Computed values

Formula	Symmetry	Method	Cell volume V [Å³]	Number of formula units Z
ZnCd<sub>3</sub>O<sub>4</sub>	P-43m	PET-MAD-S 1.6 (machine-learned potential)	119.8	1